[DFT-r2SCAN] LiNbO2 (R3m): stiffness coefficient c11 = 450 GPa, stiffness coefficient c12 = 114 GPa, stiffness coefficient c13 = 30.7 GPa, stiffness coefficient c33 = 276 GPa, stiffness coefficient c44 = 29.4 GPa, stiffness coefficient c14 = 17.3 GPa
[r²SCAN+rVV10] triclinic C11H12N2OS (#2): stiffness coefficient c24 = -0.2 GPa, stiffness coefficient c25 = -2.3 GPa, stiffness coefficient c26 = 0.3 GPa, stiffness coefficient c34 = -1.5 GPa, stiffness coefficient c35 = 8.4 GPa, stiffness coefficient c36 = 0.8 GPa